DFT results

PrScS3 [Pnma, No. 62] / DFT-r2SCAN / cell volume V 451.2 Å³ / number of formula units Z 4
Co2VSn [Fm-3m] / DFT-PBEsol / cell volume V 209.1 Å³ / number of atoms in the cell 16
Ba3BeN2S [P4/mmm] / DFT-HSE06 / cell volume V 169.6 Å³ / number of atoms in the cell 7
In2Ga4PSb4As [Pm] / SevenNet-l3i5 (machine-learned potential) / cell volume V 348.6 Å³ / number of formula units Z 1
CsYFe2Cl8 [P-1, No. 2] / r2SCAN+U+rVV10 / cell volume V (12 atoms) 329.8 Å³
Rb4Sn2Te7 [C2/c, No. 15] / r2SCAN+rVV10 / cell volume V 2193 Å³ / number of formula units Z 4 / volume per atom 42.18 Å³
Sc2CaSnO6 [R3, No. 146] / MACE-MPA-0 (machine-learned potential) / cell volume V (hexagonal axes, Z = 3) 385.8 Å³ / volume per atom 12.86 Å³
Ca2InN [Cmcm] / r2SCAN+rVV10 / cell volume V 346.4 Å³ / number of formula units Z 4 / volume per atom 21.65 Å³